{"formula": "MnBe3", "sg": "Pm-3m", "xc": "DFT-LDA", "ΔE_f [eV per atom]": -0.15}
{"formula": "orthorhombic barium tritelluride", "sg": "#63", "xc": "r2SCAN+rVV10", "ΔE_f [eV per atom]": -0.88}